Computed values

Calculations on monoclinic CH₃NH₃SnBr₃ [#6] with r2SCAN+rVV10 yield an energy above hull (E_hull) of 41 meV per atom, a cohesive energy of the solid of 3.39 eV per atom, a theoretical density of 3.25 g cm⁻³ and a spin-orbit-corrected formation energy per atom of -0.518 eV per atom.
With r2SCAN with HSE06 band edges, we obtain for SiGe(001) contacted by WIr (remark: this method failed its lab check) an n-type Schottky barrier of 0.78 eV and a p-type Schottky barrier of 0.25 eV.
Calculations on orthorhombic K₂LiAlP₂ [#72] with r2SCAN with spin–orbit coupling yield a spin splitting of the valence band of 0.00 meV, a linear-in-k valence-band spin-splitting parameter of 0.00 eV Å, a spin-splitting energy ΔE (CB) of 0.00 meV and a spin-splitting parameter α of the conduction band of 0.00 eV Å.
With r²SCAN, we obtain for orthorhombic SrNiC₂(102) [#38] (outermost layer 2 C, subsurface Sr) a work function φ of 2.54 eV.